DFT results

With r2SCAN meta-GGA, we obtain for TaCoP (P-62m) a volume of the unit cell of 113.6 Å³ and a number of formula units Z of 3.

With PBE+D4, we obtain for t-Te a volume of the unit cell (3 atoms) of 97.85 Å³.

With r2SCAN meta-GGA, we obtain for BiLi₁₁O₈ (C2/m) a volume of the unit cell (40 atoms) of 360.0 Å³.

With r2SCAN meta-GGA, we obtain for TiLaN₂ (P4/nmm) a volume of the unit cell (8 atoms) of 114.9 Å³.